formula; space group; method; result
orthorhombic GaAl₂; No. 71; PBE; volume of the unit cell (6 atoms) 103.3 Å³
monoclinic La₃Ag₇Si₄; No. 12; r²SCAN; "unit cell volume (28 atoms) 576.2 Å³; volume per atom 20.58 Å³"
hexagonal SnCu₂Sb; No. 187; PBEsol; unit-cell volume (Z = 1) 74.44 Å³
hexagonal Li₆AsBi; No. 187; HSE06; cell volume V (8 atoms) 146.0 Å³
wurtzite gallium nitride; -; PET-OMat-S (machine-learned potential); "cell volume V 47.02 Å³; number of formula units Z 2"
tetragonal mercurous fluoride; No. 139; PBE+D3; "volume of the unit cell 153.9 Å³; number of atoms in the cell 8; volume per atom 19.24 Å³"
CuMnF4; P21/c; r²SCAN; "unit cell volume 146.2 Å³; number of formula units Z 2; volume per atom 12.18 Å³"
tetragonal MgAg₂SnS₄; No. 121; PBEsol; unit cell volume (Z = 2) 371.9 Å³
LaCdGeI; R-3m; PET-OMat-S+D3(BJ) (machine-learned potential); "unit cell volume (hexagonal axes, Z = 6) 739.4 Å³; volume per atom 30.81 Å³"
half-Heusler GdNiSb; -; PBE+U; "unit cell volume 264.4 Å³; number of formula units Z 4"
tetragonal Li₃US₄; No. 139; r²SCAN; "volume of the unit cell 299.8 Å³; number of atoms in the cell 16"
orthorhombic CdZn₃Te₃Se; No. 25; r²SCAN; "volume of the unit cell (8 atoms) 228.2 Å³; volume per atom 28.52 Å³"
Zr4Rh4AsP3; P-43m; LDA; conventional cell volume (12 atoms) 206.8 Å³
cubic cadmium indium sulfide; No. 227; PBEsol; "volume of the conventional unit cell 1275 Å³; number of atoms in the cell 56; volume per atom 22.78 Å³"
beta-silver telluride; No. 14; PET-OMAD-S (machine-learned potential); unit cell volume (Z = 4) 262.7 Å³
hexagonal HfSn₂; No. 180; r²SCAN; "volume of the conventional unit cell (9 atoms) 200.4 Å³; volume per atom 22.27 Å³"
monoclinic LaPtAuSn₂; No. 11; r²SCAN; "conventional cell volume 234.3 Å³; number of formula units Z 2"
orthorhombic NbI₂Br₂; No. 71; HSE06+D3; "volume of the conventional unit cell 616.2 Å³; number of atoms in the cell 20; volume per atom 30.81 Å³"
tetragonal MoBO₄; No. 82; PBEsol; "cell volume (Z = 2) 173.0 Å³; volume per atom 14.42 Å³"
tetragonal LaScPd₆; No. 123; r²SCAN; "unit-cell volume 136.9 Å³; number of formula units Z 1; volume per atom 17.11 Å³"
triclinic Mn₃Cr₂Ti(PO₄)₆; No. 1; r2SCAN+U; unit-cell volume (Z = 1) 425.9 Å³
hexagonal Hf₂GaC; No. 194; mBEEF; "unit-cell volume 126.6 Å³; number of atoms in the cell 8; volume per atom 15.82 Å³"
BeCd3Te4; I-42m; GAM; "cell volume V (16 atoms) 546.7 Å³; volume per atom 34.17 Å³"
Ag2GeS3; Cmc21; MACE-MPA-0 (machine-learned potential); "cell volume V 556.1 Å³; number of atoms in the cell 24"
In6MoO12; R-3; SCAN; "volume of the unit cell (hexagonal axes) 700.7 Å³; number of atoms in the cell 57"
orthorhombic CsLuCdTe₃; No. 63; PBE; "conventional cell volume (Z = 4) 921.6 Å³; volume per atom 38.40 Å³"
tetragonal Al₄N₂PAs; No. 82; CHGNet 0.3.0 (machine-learned potential); "cell volume V 250.5 Å³; number of atoms in the cell 16; volume per atom 15.66 Å³"
monoclinic LuSbI₆; No. 5; r2SCAN+D3(BJ); "unit-cell volume 670.5 Å³; number of atoms in the cell 16"
tetragonal Ti₂ReO₆; No. 136; r²SCAN; "unit cell volume 190.3 Å³; number of atoms in the cell 18; volume per atom 10.57 Å³"
cubic LaYNi₄; No. 216; r²SCAN; volume of the unit cell (24 atoms) 375.8 Å³
C15 TiCo₂; No. 227; r²SCAN; "cell volume V (Z = 8) 299.0 Å³; volume per atom 12.46 Å³"
MgNiAl3; P21/m; r²SCAN; "unit cell volume 162.2 Å³; number of formula units Z 2"